We ran EAM (force field) on WMo (Cmmm) and found that its cell volume V (12 atoms) is 189.2 Å³.